* Tl5PS4Cl2 (space group Amm2): r2SCAN+rVV10 number of 6s electrons per thallium atom in filled states 1.9, barycentre of the filled part of the Tl 6s band referenced to the valence band edge Ev -4.16 eV, number of 6p electrons per thallium atom in filled states 0.9, number of 3p electrons per phosphorus atom in filled states 2.8, number of 3p electrons per sulfur atom in filled states 4.5, barycentre of the filled part of the S 3p band referenced to the valence band edge Ev -2.42 eV
* ZrTi5Ga3 (space group P6_3/mcm, No. 193): r2SCAN number of 4p electrons per gallium atom in filled states 2.7, mean energy of the filled gallium 4p states measured from the Fermi level -2.38 eV
* CsRbGeTe2Se (space group C2/m): r2SCAN+rVV10 number of 4p electrons per germanium atom in filled states 2.4, number of 5s electrons per tellurium atom in filled states 1.8, barycentre of the filled part of the Te 5s band referenced to the valence band edge Ev -9.77 eV, number of 5p electrons per tellurium atom in filled states 4.7, barycentre of the filled part of the Te 5p band referenced to the valence band edge Ev -0.97 eV, number of 4p electrons per selenium atom in filled states 4.6
* Rb2SnCl4F2 (space group C2/m, No. 12): r2SCAN+rVV10 number of 4p electrons per rubidium atom in filled states 6.0, barycentre of the filled part of the Rb 4p band referenced to the valence band edge Ev -8.27 eV, number of 5s electrons per tin atom in filled states 0.8, barycentre of the filled part of the Sn 5s band referenced to the valence band edge Ev -6.92 eV, number of 5p electrons per tin atom in filled states 0.9, barycentre of the filled part of the Sn 5p band referenced to the valence band edge Ev -3.36 eV
* Ba2AuBi (space group Fm-3m, No. 225): r2SCAN+rVV10 number of 5p electrons per barium atom in filled states 6.0, barycentre of the filled part of the Ba 5p band referenced to the valence band edge Ev -13.75 eV, number of 5d electrons per gold atom in filled states 9.9, barycentre of the filled part of the Au 5d band referenced to the valence band edge Ev -3.62 eV, number of 6s electrons per bismuth atom in filled states 1.8, barycentre of the filled part of the Bi 6s band referenced to the valence band edge Ev -9.74 eV
* Pd2InSn (space group Pmmn, No. 59): r2SCAN number of 5s electrons per tin atom in filled states 1.5, mean energy of the filled tin 5s states measured from the Fermi level -7.36 eV, number of 5p electrons per tin atom in filled states 2.4, mean energy of the filled tin 5p states measured from the Fermi level -3.22 eV
* KFe2S3 (space group Cmcm, No. 63): r2SCAN number of 3p electrons per potassium atom in filled states 6.0, barycentre of the filled part of the K 3p band referenced to the valence band edge Ev -13.64 eV, number of 3d electrons per iron atom in filled states 6.4, barycentre of the filled part of the Fe 3d band referenced to the valence band edge Ev -3.13 eV, number of 3p electrons per sulfur atom in filled states 4.8, barycentre of the filled part of the S 3p band referenced to the valence band edge Ev -2.95 eV
* ErAgS2 (space group I4_1md, No. 109): r2SCAN number of 4d electrons per silver atom in filled states 9.9, barycentre of the filled part of the Ag 4d band referenced to the valence band edge Ev -3.67 eV, number of 5d electrons per erbium atom in filled states 1.8, number of 3p electrons per sulfur atom in filled states 4.8, barycentre of the filled part of the S 3p band referenced to the valence band edge Ev -3.42 eV
* Bi2S3 (space group C2/m, No. 12): r2SCAN+rVV10 number of 6s electrons per bismuth atom in filled states 2.0, barycentre of the filled part of the Bi 6s band referenced to the valence band edge Ev -10.14 eV, number of 6p electrons per bismuth atom in filled states 2.2, number of 3p electrons per sulfur atom in filled states 4.7, barycentre of the filled part of the S 3p band referenced to the valence band edge Ev -2.38 eV
* La2ZnSn (space group P2_1/m, No. 11): r2SCAN number of 5d electrons per lanthanum atom in filled states 2.2, mean energy of the filled lanthanum 5d states measured from the Fermi level -1.40 eV, number of 4f electrons per lanthanum atom in filled states 0.1, mean energy of the filled lanthanum 4f states measured from the Fermi level -1.06 eV, number of 3d electrons per zinc atom in filled states 9.9, mean energy of the filled zinc 3d states measured from the Fermi level -7.12 eV
* Ca3RuO6 (space group P2_1/c, No. 14): r2SCAN number of 4d electrons per ruthenium atom in filled states 5.4, mean energy of the filled ruthenium 4d states measured from the Fermi level -4.85 eV, number of 2p electrons per oxygen atom in filled states 5.1, mean energy of the filled oxygen 2p states measured from the Fermi level -2.51 eV
* Ca2GaMoO6 (space group P2_1/c, No. 14): r2SCAN+U number of 4s electrons per gallium atom in filled states 0.5, barycentre of the filled part of the Ga 4s band referenced to the valence band edge Ev -7.60 eV, number of 4p electrons per gallium atom in filled states 0.7, barycentre of the filled part of the Ga 4p band referenced to the valence band edge Ev -5.42 eV, number of 4d electrons per molybdenum atom in filled states 3.5, barycentre of the filled part of the Mo 4d band referenced to the valence band edge Ev -4.96 eV
* CoPtTaO6 (space group P4_2nm, No. 102): r2SCAN+U number of 3d electrons per cobalt atom in filled states 7.1, barycentre of the filled part of the Co 3d band referenced to the valence band edge Ev -2.81 eV, number of 5d electrons per platinum atom in filled states 7.6, barycentre of the filled part of the Pt 5d band referenced to the valence band edge Ev -4.02 eV, number of 5d electrons per tantalum atom in filled states 2.3, barycentre of the filled part of the Ta 5d band referenced to the valence band edge Ev -4.85 eV
* La10Si17 (space group Imm2, No. 44): r2SCAN number of 5d electrons per lanthanum atom in filled states 2.3, mean energy of the filled lanthanum 5d states measured from the Fermi level -2.34 eV, number of 4f electrons per lanthanum atom in filled states 0.2, mean energy of the filled lanthanum 4f states measured from the Fermi level -1.74 eV, number of 3p electrons per silicon atom in filled states 2.8, mean energy of the filled silicon 3p states measured from the Fermi level -3.23 eV
* C15H15NO2 (space group P-1): r2SCAN+rVV10 number of 2p electrons per carbon atom in filled states 2.7, barycentre of the filled part of the C 2p band referenced to the valence band edge Ev -5.42 eV, number of 1s electrons per hydrogen atom in filled states 0.6, barycentre of the filled part of the H 1s band referenced to the valence band edge Ev -6.17 eV, number of 2p electrons per oxygen atom in filled states 4.7, barycentre of the filled part of the O 2p band referenced to the valence band edge Ev -4.47 eV
* PbIn2Br8 (space group C2/c, No. 15): r2SCAN+rVV10 number of 4p electrons per bromine atom in filled states 5.3, barycentre of the filled part of the Br 4p band referenced to the valence band edge Ev -1.46 eV